Simulation summary

We ran DFT-r2SCAN on orthorhombic Al4As3Ga4P5 [Pmm2, No. 25] and found that its distance from As to its farthest first-shell neighbor is 2.441 angstrom.
We ran DFT-HSE06 on orthorhombic AsB2P [Pmc2_1, No. 26] (-1.2% biaxial strain in the (001) plane) and found that its distance from As to its farthest first-shell neighbor is 2.070 angstrom and its strain along the (001) plane normal is 0.150 %.